When LuSnSbO6 (space group P312) is calculated with HSE06, the volume of the unit cell is 114.7 Å³ and the number of formula units Z is 1. When YCaNa3Se4 (space group P-43m) is calculated with PBEsol, the conventional cell volume is 272.3 Å³ and the number of formula units Z is 1. We ran r2SCAN on AuNiZr2 (space group Pmc2_1) and found that its unit-cell volume is 148.4 Å³ and its number of formula units Z is 2. When GaInCdSe2Te2 (space group C2) is calculated with r2SCAN, the unit-cell volume is 440.6 Å³ and the number of formula units Z is 2. When Au2RhLu (space group P4/mmm) is calculated with BEEF-vdW, the cell volume (4 atoms) is 73.61 Å³ and the volume per atom is 18.40 Å³. When VTi2C3 (space group I4/mmm) is calculated with PBEsol, the conventional cell volume (Z = 2) is 113.7 Å³. We ran r2SCAN on Ru2SrO6 (space group P-31m) and found that its unit cell volume is 123.8 Å³ and its number of formula units Z is 1. We ran PET-OMat-S (machine-learned potential) on CuPd2Pt3 (space group P-3m1) and found that its volume of the conventional unit cell (6 atoms) is 89.40 Å³. We ran r2SCAN on ZnSm2Ge2 (space group P4/mbm) and found that its unit-cell volume is 223.5 Å³ and its number of atoms in the cell is 10. We ran r2SCAN+rVV10 on In5AgS8 (space group F-43m) and found that its cell volume (Z = 4) is 1273 Å³. We ran r2SCAN on AuAgTe4 (space group P2/c) and found that its unit cell volume is 352.5 Å³ and its number of atoms in the cell is 12. We ran PBEsol on SrCuO4 (space group P-1) and found that its cell volume is 154.9 Å³, its number of formula units Z is 2 and its volume per atom is 12.91 Å³.